First-principles data

Formula & Space group & Method & Site moments without 4f moments (Nd) [μB] & Site moments without 4f moments (N) [μB] \\
\hline
rhombohedral Fe$_{17}$N$_3$Nd$_2$ & R-3m, rhombohedral & r2SCAN & -0.13 & 0.05 \\